## LaMg3As3 (#148), 600 K
r2SCAN+rVV10 results
intragranular κ_lat along the a axis (grain size 100 nm): 1.5 W/m·K
κL ∥ b (within one 100 nm grain): 1.5 W/m·K
lattice thermal conductivity κL of an individual 100 nm crystallite along the c axis: 1.5 W/m·K

## UHICl (R3m)
r2SCAN+rVV10 shifted to the HSE06 gap results
computed E_onset − Eg: 0.02 eV
photon energy hν at the 10 per micron onset of direct absorption: 2.50 eV
α_direct at λ = 589 nm: 0.00 per μm
limiting efficiency of a 0.5-micrometre-thick solar cell based on the direct absorption spectrum: 15.7 %

## InGeS3 (#162), p-type carriers
r2SCAN + SOC results
thermoelectric power (TEP) at room temperature with doping of 1e+18 per cubic centimetre: 645 uV/K
thermoelectric power (TEP) at room temperature with doping of 1e+19 per cubic centimetre: 447 uV/K
thermoelectric power (TEP) at room temperature with doping of 1e+20 per cubic centimetre: 249 uV/K
thermoelectric power (TEP) at room temperature with doping of 1e+21 per cubic centimetre: 71 uV/K

## Li2Ba2UO6 (R-3m)
r2SCAN results
r2SCAN band gap without spin-orbit coupling: 2.49 eV

## Sr2In3Bi2 (#12)
MS1 results
N(E) within ~0.2 eV of EF: 0.462 states/eV per atom

## CaMg2Ag (#63)
r2SCAN results
unsigned quadrupole coupling constant (QCC) of Mg: 3.61 MHz
maximum magnesium nuclear quadrupole resonance (NQR) frequency: 1.02 MHz
principal component of the electric field gradient at the silver site: 5.76 ×10²¹ V/m²
η of the EFG at Ag: 0.60

## PuNi3-type YNi3(01-12) surface
r2SCAN results
E_surf: 1.82 J/m^2

## SrMgIr (#62)
r2SCAN results
computed E_gap with SO coupling: 0.00 eV

## MoRu2Ni (#123), -0.8% [100] uniaxial strain
r2SCAN results
N(E) within ~0.2 eV of EF: 0.618 states/eV per atom
mean magnitude of the group velocity on the Fermi surface: 4.884 10⁵ m/s
E_strained − E_unstrained: 0.877 meV atom⁻¹
uniaxial stress σ (positive in tension): -2.533 GPa

## CuIn3Sn (#12)
r2SCAN results
ħω_p (intraband, unscreened): 6.71 eV
smallest principal value of unscreened ħω_p: 6.20 eV
position of the lowest plasmon resonance: 11.60 eV
−ε1/ε2 at 633 nm: 1.4
solar absorptivity of the opaque material: 17 %
fraction of daylight transmitted by a 10-nm-thick film: 14 %

## Ti3V2C5 (#12), neutral vanadium antisite on the Ti site (site 2 of 2), 30-atom simulation cell, with respect to the elemental phases
PBEsol results
formation energy E_f: 0.83 eV

## Sr2PdCu3Ga4 (#115)
r2SCAN results
B0: 71 GPa

## BaGeS3(100) surface (#14), outermost layer S, subsurface Ba, from the bulk band edges
HSE06 results
surface electron affinity χ: 2.60 eV

## La3Pd3Te4 (#220)
r2SCAN+rVV10 results
interband imaginary permittivity ε″ at 0.5 eV: 10
interband imaginary permittivity ε″ at 0.75 eV: 8.5
interband imaginary permittivity ε″ at 1 eV: 6.0
interband imaginary permittivity ε″ at 1.25 eV: 2.9
interband imaginary permittivity ε″ at 1.5 eV: 2.5
interband imaginary permittivity ε″ at 2 eV: 15

## AuPaCl6 (#2)
HSE06 results
computed band gap: 3.24 eV

## Zr2AuN (#63)
r2SCAN results
net spin moment: 0.00 μB/atom

## half-Heusler YPdSb
r2SCAN results
r2SCAN high-frequency relative permittivity: 15.70

## Ce2NpN4 (#55)
r2SCAN results
number of electrons in occupied 5d states per Ce atom: 1.5
occupied Ce 5d band center relative to the Fermi level: -3.43 eV
number of electrons in occupied 4f states per Ce atom: 1.0
occupied Ce 4f band center relative to the Fermi level: -0.98 eV
number of electrons in occupied 6d states per Np atom: 1.8
occupied Np 6d band center relative to the Fermi level: -3.84 eV

## Na2CrHf2Te6 (C2/m)
r2SCAN+rVV10 results
DOS at EF: 0.13 per eV per atom

## elpasolite Na2LiAlH6
HSE06 results
computed band gap: 3.79 eV

## V4Ga2C3(0001) surface (#194)
r2SCAN results
Ead (intact H2O, r2SCAN): -0.46 eV

## MgTe0.5625S0.4375/Hg0.1875Mg0.8125S0.4375Te0.5625 heterojunction, strained to MgSe0.625Te0.375 (001)
HSE06 + SOC results
conduction band offset (Hg0.1875Mg0.8125S0.4375Te0.5625 relative to MgTe0.5625S0.4375): -0.768 eV
valence band offset (MgTe0.5625S0.4375 relative to Hg0.1875Mg0.8125S0.4375Te0.5625): -0.086 eV
computed band gap Eg of MgTe0.5625S0.4375: 2.884 eV
computed band gap Eg of Hg0.1875Mg0.8125S0.4375Te0.5625: 2.031 eV

## nitrogen(III) fluoride (NF3) (#217), (100) face
r2SCAN+rVV10 results
E_surf: 0.07 J/m^2

## Zn3O (#5)
r2SCAN results
enthalpy of formation: -0.79 eV per atom

## amorphous Zr86Ba14 oxide
r2SCAN+rVV10 results
remark: a learned potential made the glass
electronic contribution to the dielectric constant: 4.37
total static dielectric constant: 21.8

## Cu2MgSiSe3S (#8), Co substituting for Mg, optimal growth conditions for forming the defect
r2SCAN with HSE06 band edges results
E_form at the VBM (q = +1): 0.64 eV
E_form at the VBM (q = 0): 0.38 eV
E_form at the VBM (q = -1): 1.90 eV
E_form at the VBM (q = -2): 4.71 eV

## HoPdSn (#62)
r2SCAN results
minimum Pd–Sn interatomic distance: 2.67 Å
minimum Ho–Pd interatomic distance: 3.08 Å

## Sr2Ti4O9F2 (C2/m), at 300 K
r2SCAN results
a-axis phonon thermal conductivity κph: 2.0 W/m·K
κph ∥ b: 3.3 W/m·K
c-axis lattice thermal conductivity: 2.1 W/m·K

## Pd2GaTe (#59)
r2SCAN+rVV10 results
enthalpy of formation: -0.43 eV per atom

## Na(100) on KCl(100)
r2SCAN+rVV10 results
minimum interfacial distance: 2.85 Å
dipole potential step across the interface: 1.20 eV

## NpPu4O10 (#87)
r2SCAN results
E_above_hull: 0.0 meV atom⁻¹
E_coh per atom: 6.66 eV per atom
D_calc: 11.56 g cm⁻³
formation energy with SOC: -3.636 eV per atom

## SrRhO3 (Cmcm)
HSE06 results
maximum magnitude of the atomic-sphere moment μ(Rh): 0.53 Bohr magnetons
maximum magnitude of the atomic-sphere moment μ(O): 0.20 Bohr magnetons